First-principles data

PBEsol+DMFT at 600 K, paramagnetic gives monoclinic potassium manganate(VI) in C2/m (double counting: following, kelvin: 600) a DMFT band gap in the paramagnetic phase of 0.0 eV, a largest long-time local moment (z component, paramagnetic DMFT) of 0.9 μB and a largest equal-time local moment ⟨m_z²⟩^(1/2) from dynamical mean-field theory (DMFT) of 1.91 μB. PBEsol+DMFT at 600 K, paramagnetic gives monoclinic MgMnCl₄ in P2/m (double counting: following, kelvin: 600) a DMFT band gap in the paramagnetic phase of 4.9 eV, a largest long-time local moment (z component, paramagnetic DMFT) of 4.9 μB and a largest equal-time local moment ⟨m_z²⟩^(1/2) from dynamical mean-field theory (DMFT) of 4.88 μB.